First-principles data

Compound & Space group & System & Method & Remark & Result \\
\hline
HfGa$_2$O$_5$ & C2/c, monoclinic & - & DFT-r2SCAN & - & volumetric mass density 7.56 g/cm³; energy relative to competing phases 111 meV/atom; cohesive energy E$_c$ 5.90 eV/atom \\
Fe$_3$Mn & P$\bar{6}$m2, hexagonal & - & DFT-r2SCAN & - & magnetic moment 3.05 μB/atom \\
Cs$_4$PoSe & P4/mmm, tetragonal & - & DFT-HSE06 & - & computed bandgap energy 2.32 eV \\
Tl(0001) on RuB2(110) (ruthenium diboride structure) & - & - & r2SCAN+rVV10 & - & work of separation 1.50 J m⁻²; W$_{adh}$ (upper limit 2 × metal surface energy) 0.94 J m⁻²; θ$_c$ 0 deg; interfacial distance 2.37 Å \\
I41md NbAs(101) on P6/mmm TiB2(0001) & - & - & r2SCAN+rVV10 & - & work of separation 4.04 J m⁻²; minimum atom–atom distance between film and substrate 2.37 Å; work function of NbAs minus that of TiB$_2$ -0.414 eV \\
SnHfS$_3$ & Pnma, orthorhombic & vacant Hf site & r2SCAN+rVV10 with HSE06 band edges & further charges may be stable & ε(2-/0) − E$_v$ 0.49 eV; E$_c$ − ε(2-/0) 1.18 eV; ε(3-/2-) − E$_v$ 0.91 eV; E$_c$ − ε(3-/2-) 0.76 eV; ε(4-/3-) − E$_v$ 0.96 eV; E$_c$ − ε(4-/3-) 0.71 eV \\
CdAl4Sb4Te & R3m & - & optB86b-vdW & - & hole effective mass m$_h$* harmonically averaged over directions 0.182 m0 \\
RhCo$_3$Fe$_3$Mn & P4/mbm, tetragonal & - & DFT-r2SCAN & - & volume 12.1 Å3/atom \\
Ca$_2$N/AlGaN$_2$(000$\bar{1}$) & - & - & DFT-r2SCAN & - & γ$_{int}$ 0.82 J m⁻² \\
Ga$_4$Ta$_3$Zr$_2$ & P2$_1$/c, monoclinic & - & DFT-r2SCAN & - & single-crystal elastic constant C44 90.1 GPa; single-crystal elastic constant C55 89.4 GPa; single-crystal elastic constant C66 105 GPa; single-crystal elastic constant C15 5.1 GPa; single-crystal elastic constant C25 -1.4 GPa; single-crystal elastic constant C35 -5.9 GPa \\
HfSiO$_4$ (hafnium silicate) & I4$_1$/amd, tetragonal & P–N defect pair (P$_{Si}$–N$_{O}$) & PBE0 & N_O–P_Si(+5) may not be converged & binding energy E$_b$ for N$_{O}$[4+] + P$_{Si}$[+] -> (N$_{O}$–P$_{Si}$)[5+] (isolated defects minus complex) -0.74 eV \\
high-temperature cubic rubidium perchlorate & - & - & r2SCAN shifted to the HSE06 gap & - & photon energy at which the direct absorption coefficient reaches 10 μm⁻¹ 9.08 eV; 589 nm absorption coefficient due to k-conserving transitions 0.00 per μm; ideal PCE at 0.5 μm absorber thickness (direct transitions only) 0.0 % \\
Bi$_2$Sr$_4$O & I4/mmm, tetragonal & - & r2SCAN with spin–orbit coupling & The undoped crystal's own electrons and holes change the coefficient by 10 μV/K or more up to 10¹⁸ per cm³ at 900 K, and the second set's often at heavier doping and lower temperature too. Those values hang on the gap, and on giving electrons and holes the same relaxation time. r2SCAN usually makes a gap too narrow. HSE06 gives these bands a gap of 0.86 eV & undoped conductivity σ along lattice vector a divided by scattering time τ at 600 K 0.0030 ×10¹⁸ per Ω m s; undoped conductivity σ along lattice vector a divided by scattering time τ at 900 K 0.061 ×10¹⁸ per Ω m s; intrinsic σ/τ along c at 600 K 0.00081 ×10¹⁸ per Ω m s; intrinsic σ/τ along c at 900 K 0.018 ×10¹⁸ per Ω m s \\
InCo$_2$Th$_2$ & Cmmm, orthorhombic & - & r2SCAN+rVV10 & - & G 37 GPa; Young's modulus 99 GPa \\
Sn$_3$AgBa$_3$ & C2/m, monoclinic & - & DFT-r2SCAN & - & Sn 5p PDOS per atom integrated over occupied states 3.6; occupied Sn 5p band center relative to the Fermi level -1.49 eV \\
YNiSi & P-6m2 & - & DFT-r2SCAN & - & volume 18.2 Å3/atom \\
GeTa2O6 & C2/c & - & DFT-PBEsol & - & heat of formation -2.52 eV/atom \\
TiTaCN & P31m & - & DFT-HSE06 & - & density of electronic states g(E) within roughly 0.4 eV on either side of the Fermi level 0.276 states/eV per atom \\
ScTaSbO6 & P42nm & - & DFT-r2SCAN & - & lightness (L*) 52; color coordinate a* 0.00; CIE b* 17; CIELAB chroma 17 \\
C16H16O6 & P-1 & - & r2SCAN+rVV10 & - & hole effective mass m$_h$* at 14° to the [10$\bar{1}$] axis 2.9 m0; hole mass m$_h$ at 14° off the b-axis 3.6 m0; hole effective mass m$_h$* at 20° to the [1$\bar{1}$1] axis 7.2 m0 \\
LiYPaSe4 & Imma & - & r2SCAN+rVV10 & - & volume 28.5 Å3/atom \\
Rb3CaY3Te7 & P3m1 & - & BEEF-vdW & - & computed bandgap energy 0.73 eV \\
Sn$_3$Ce$_4$Si & Pm, monoclinic & - & DFT-r2SCAN & - & heat of formation -0.75 eV/atom \\
ZrLi$_2$Rb$_2$Te$_4$ & C222, orthorhombic & - & DFT-PBEsol & - & heat of formation -0.99 eV/atom \\